r2SCAN+rVV10 gives NaLiZnBr<sub>4</sub> in Pna2<sub>1</sub>, orthorhombic a cell volume of 811.7 Å³ and a number of atoms in the cell of 28.

r2SCAN+rVV10 gives CuNiFeKrS<sub>4</sub> in C2/m, monoclinic a volume of the unit cell (32 atoms) of 633.6 Å³ and a volume per atom of 19.80 Å³.

PBEsol predicts that TiSiO<sub>4</sub> in F-43m, cubic has a unit cell volume of 493.7 Å³ and a number of atoms in the cell of 24.

r2SCAN+U predicts that Bi<sub>3</sub>CrO<sub>6</sub> in P2<sub>1</sub>/m, monoclinic has a conventional cell volume (Z = 2) of 330.4 Å³.

PBE predicts that Li2Mo5Ga in P4/mmm has a cell volume of 120.1 Å³, a number of atoms in the cell of 8 and a volume per atom of 15.01 Å³.

r2SCAN predicts that AlB2-type ZrB<sub>2</sub> has a unit cell volume (Z = 1) of 30.85 Å³.

r2SCAN+D3(BJ) predicts that Cu<sub>2</sub>V<sub>2</sub>Se<sub>3</sub>S<sub>3</sub> in Pm, monoclinic has a unit-cell volume of 177.6 Å³ and a number of atoms in the cell of 10.

r2SCAN predicts that YNi<sub>2</sub>Si<sub>2</sub> in I4/mmm, tetragonal has a unit-cell volume (Z = 2) of 148.0 Å³.

r2SCAN predicts that NiHf<sub>3</sub>S<sub>6</sub> in P2<sub>1</sub>/m, monoclinic has a unit cell volume (20 atoms) of 399.6 Å³.

PBEsol predicts that SnC<sub>9</sub>Si<sub>2</sub> in P-4m2, tetragonal has a unit cell volume (Z = 1) of 102.9 Å³ and a volume per atom of 8.578 Å³.

r2SCAN+rVV10 predicts that Pb<sub>2</sub>PoTe in I4<sub>1</sub>/amd, tetragonal has a volume of the unit cell (16 atoms) of 563.2 Å³.

r2SCAN predicts that NaAcPb₂SeS₃ in Imm2 has a cell volume of 441.8 Å³, a number of atoms in the cell of 16 and a volume per atom of 27.61 Å³.